First-principles data

At the r²SCAN level, orthorhombic YRu2SiC (Cmcm) shows a unit cell volume (Z = 4) of 298.8 Å³ and a volume per atom of 14.94 Å³.
At the optB86b-vdW level, rock-salt VC (Fm-3m) shows a unit cell volume of 71.37 Å³ and a number of atoms in the cell of 8.
At the r²SCAN level, cubic LiVFeSi (F-43m) shows a unit cell volume of 173.9 Å³ and a number of formula units Z of 4.
At the GGA-PBE level, monoclinic La3Os2O10 (C2/m) shows a unit cell volume (30 atoms) of 402.6 Å³.
At the r²SCAN+rVV10 level, cubic Fr2PmAgBr6 (Fm-3m) shows a unit cell volume (Z = 4) of 1450 Å³ and a volume per atom of 36.25 Å³.
At the GGA-PBEsol level, face-centered cubic Al shows a unit cell volume (4 atoms) of 64.77 Å³.
At the PET-OMat-S (machine-learned potential) level, hexagonal CoPt2Cu (P-6m2) shows a unit cell volume of 55.12 Å³ and a number of formula units Z of 1.
At the MACE-MPA-0 (machine-learned potential) level, monoclinic Y2Ag2ZrSnS8 (C2/m) shows a unit cell volume of 680.3 Å³ and a number of atoms in the cell of 28.